Computed values

| Crystal | Space group | Theory | Result |
|---|---|---|---|
| Fe10OF19 | Amm2 | r²SCAN+U | volume of the conventional unit cell 724.8 Å³; number of formula units Z 2 |
| orthorhombic CdScLaMg | Imm2, orthorhombic | r²SCAN | volume of the conventional unit cell (8 atoms) 213.8 Å³ |
| orthorhombic CoLa2N3 | Immm, orthorhombic | r²SCAN+rVV10 | volume of the conventional unit cell (Z = 2) 175.7 Å³; volume per atom 14.64 Å³ |
| orthorhombic ZnPtTi | Cmcm, orthorhombic | HSE03 | volume of the conventional unit cell 184.8 Å³; number of atoms in the cell 12 |
| cubic CoCa2PO6 | Fm-3m, cubic | MS-B86bl | volume of the conventional unit cell 408.2 Å³; number of atoms in the cell 40; volume per atom 10.20 Å³ |
| hexagonal CuRuNb | P63/mmc, hexagonal | GGA-PBEsol | volume of the conventional unit cell (Z = 2) 84.26 Å³; volume per atom 14.04 Å³ |
| delafossite silver indium oxide | R-3m, rhombohedral | LAK | volume of the conventional unit cell (hexagonal axes) 184.4 Å³; number of formula units Z 3 |
| Ag5Ge | Amm2 | GGA-PBEsol | volume of the conventional unit cell 200.4 Å³; number of formula units Z 2 |